1. CsWCl6 (R-3): r2SCAN+U+rVV10 electron effective mass 15.00 m₀
2. TeSeO4 (Pmc21): rVV10 electron effective mass 0.90 m₀
3. AlNbO4 (I-4m2): r2SCAN (remark: doubtful) electron effective mass 0.57 m₀
4. CsRb2Sn2F7 (C2/m): r2SCAN electron effective mass 0.76 m₀
5. Se2Cl2 (P21/c): r2SCAN+rVV10 electron effective mass 1.50 m₀
6. CsTiP2S8 (Cc): r2SCAN+rVV10 electron effective mass 49.00 m₀
7. Bi2O2ICl (P4mm): r2SCAN+rVV10 electron effective mass 0.39 m₀
8. Mg2Zn4SSe2Te3 (Pm): r2SCAN+D4 electron effective mass 0.17 m₀
9. Zn3Mn2Si4O14 (C2/c): r2SCAN+U electron effective mass 7.90 m₀
10. LiNbO3-type MgTiO3 (R3c), +2% biaxial strain in the (0001) plane, other dimensions held: PBEsol (remark: doubtful) electron effective mass 1.95 m₀
11. C34H20F4O2 (P-1), at 1.5 GPa: r2SCAN+D3(BJ) (remark: doubtful) electron effective mass 2.19 m₀
12. Ir(SH)Se (P3m1): r2SCAN+rVV10 electron effective mass 0.55 m₀
13. YPuI6 (C2): r2SCAN+rVV10 electron effective mass 27.00 m₀
14. VSiO(PO4)2 (P4/ncc): r2SCAN+U electron effective mass 6.20 m₀
15. Be2Mg3Se5 (R3m): PBEsol electron effective mass 0.20 m₀
16. RbLiN2H4S2O6 (P-1): r2SCAN electron effective mass 0.55 m₀
17. Eu2Mo3O12 (C2/c): r2SCAN electron effective mass 38.00 m₀
18. La2P3N7 (C2/c): r2SCAN electron effective mass 1.60 m₀
19. CsPb2MoF8 (P-1): r2SCAN+U electron effective mass 0.87 m₀
20. KAgO2 (Pmmm): r2SCAN electron effective mass 0.77 m₀
21. Ca3Be2TiSi2As6O20 (P-3c1): r2SCAN electron effective mass 40.00 m₀
22. CdIn2TiO6 (R3): r2SCAN, without spin-orbit coupling, over all directions electron effective mass 0.37 m₀
23. FeIn2S4 (Fd-3m): r2SCAN electron effective mass 1.40 m₀
24. V2O3 (P1): r2SCAN+U electron effective mass 20.00 m₀